Computed values

DFT (PBEsol) gives TiMo6S8 in R-3 a crystal density of 5.86 g/cm³, an energy above the lowest-energy combination of other phases of 88 meV per atom and a DOS at the Fermi level of 0.38 per eV per atom.

r2SCAN meta-GGA predicts that Lu$_{4}$Cu$_{3}$ZnSn$_{4}$ in P6$_{3}$/mmc has a crystal density of 9.23 g/cm³, an energy above the lowest-energy combination of other phases of 11 meV per atom, a cohesive energy E$_{c}$ of 4.21 eV atom⁻¹ and a DOS at the Fermi level of 0.14 per eV per atom.

r2SCAN meta-GGA gives CaGa$_{2}$AlON$_{3}$ in R3m a crystal density of 4.66 g/cm³ and a cohesive energy E$_{c}$ of 5.02 eV atom⁻¹.

r²SCAN+rVV10 gives CeHg$_{3}$Se$_{2}$F$_{6}$ in C2/m a crystal density of 7.76 g/cm³.